Simulation summary

| formula | symmetry | method | result |
|---|---|---|---|
| Mg4AuIn2 | I4/mmm | PBEsol with spin–orbit coupling | ħΩ_p 6.6 eV; root-mean-square Fermi velocity 1.06 ×10⁶ m/s; logarithmic moment ωln of the Eliashberg function 11 meV; ħω̄_2 16 meV; electron-phonon coupling constant λ times mean square phonon energy 88 meV²; λ-weighted median phonon energy 10 meV |
| C14 LuMg2 | P63/mmc | r2SCAN meta-GGA | ħΩ_p 4.0 eV; root-mean-square Fermi velocity 0.43 ×10⁶ m/s; D(EF) including both spins 0.79 per eV per atom; EPC constant λ 0.32; transport electron-phonon coupling constant 0.33; phonon energy at which the cumulative transport electron-phonon coupling reaches half its total 8.9 meV |
| SrPdSi3 | I4mm | r2SCAN meta-GGA | ħΩ_p 5.3 eV; root-mean-square Fermi velocity 0.79 ×10⁶ m/s; D(EF) including both spins 0.31 per eV per atom; EPC constant λ 0.56; transport electron-phonon coupling constant 0.55; phonon energy at which the cumulative transport electron-phonon coupling reaches half its total 19 meV |
| Sc2Ir5P2 | P4/mmm | r2SCAN meta-GGA | ωp (E ∥ a) 3.6 eV; plasma energy along the c axis 2.9 eV |
| D019 LaAl3 | - | r2SCAN meta-GGA | ħΩ_p 3.5 eV; root-mean-square Fermi velocity 0.55 ×10⁶ m/s; D(EF) including both spins 0.36 per eV per atom; EPC constant λ 0.28; transport electron-phonon coupling constant 0.28; phonon energy at which the cumulative transport electron-phonon coupling reaches half its total 24 meV |
| YMg2Pd5 | I4/mmm | r2SCAN meta-GGA | ωp (E ∥ a) 4.3 eV; plasma energy along the c axis 4.9 eV |
| CaRu2SiP | I4mm | r2SCAN meta-GGA | ħΩ_p 4.0 eV; root-mean-square Fermi velocity 0.42 ×10⁶ m/s; D(EF) including both spins 0.56 per eV per atom; EPC constant λ 0.39; transport electron-phonon coupling constant 0.42; phonon energy at which the cumulative transport electron-phonon coupling reaches half its total 22 meV |
| Hf2V3Co | R-3m | r2SCAN meta-GGA | ħΩ_p 2.7 eV; root-mean-square Fermi velocity 0.32 ×10⁶ m/s; D(EF) including both spins 0.42 per eV per atom; EPC constant λ 0.23; transport electron-phonon coupling constant 0.22; phonon energy at which the cumulative transport electron-phonon coupling reaches half its total 19 meV |
| Y3GaN | Pm-3m | r2SCAN meta-GGA | ħΩ_p 3.2 eV; root-mean-square Fermi velocity 0.48 ×10⁶ m/s; D(EF) including both spins 0.37 per eV per atom; EPC constant λ 0.24; transport electron-phonon coupling constant 0.26; phonon energy at which the cumulative transport electron-phonon coupling reaches half its total 18 meV |
| HfTa3C4 | Pm-3m | PBEsol with spin–orbit coupling | ħΩ_p 7.2 eV; root-mean-square Fermi velocity 0.88 ×10⁶ m/s; D(EF) including both spins 0.29 per eV per atom; EPC constant λ 0.66; transport electron-phonon coupling constant 0.85; phonon energy at which the cumulative transport electron-phonon coupling reaches half its total 17 meV |
| Li2AgSn | F-43m | PBEsol with spin–orbit coupling | ħΩ_p 6.5 eV; root-mean-square Fermi velocity 1.02 ×10⁶ m/s; D(EF) including both spins 0.26 per eV per atom; EPC constant λ 0.34; transport electron-phonon coupling constant 0.33; phonon energy at which the cumulative transport electron-phonon coupling reaches half its total 14 meV |
| TmNi4In | F-43m | r2SCAN meta-GGA | ħΩ_p 3.5 eV; root-mean-square Fermi velocity 0.30 ×10⁶ m/s; logarithmic moment ωln of the Eliashberg function 17 meV; ħω̄_2 20 meV; electron-phonon coupling constant λ times mean square phonon energy 90 meV²; λ-weighted median phonon energy 16 meV |
| Li5Tl2 | R-3m | r2SCAN meta-GGA | ħΩ_p 5.8 eV; root-mean-square Fermi velocity 0.85 ×10⁶ m/s; D(EF) including both spins 0.33 per eV per atom; EPC constant λ 0.59; transport electron-phonon coupling constant 0.59; phonon energy at which the cumulative transport electron-phonon coupling reaches half its total 6.0 meV |
| ScRu3C | Pm-3m | r2SCAN meta-GGA | ħΩ_p 4.4 eV; root-mean-square Fermi velocity 0.48 ×10⁶ m/s; D(EF) including both spins 0.43 per eV per atom; EPC constant λ 0.22; transport electron-phonon coupling constant 0.25; phonon energy at which the cumulative transport electron-phonon coupling reaches half its total 19 meV |
| D019 MoIr3 | - | r2SCAN meta-GGA | ωp (E ∥ a) 5.5 eV; plasma energy along the c axis 5.7 eV |
| YSi3 | I4/mmm | r2SCAN meta-GGA | ωp (E ∥ a) 4.5 eV; plasma energy along the c axis 3.7 eV |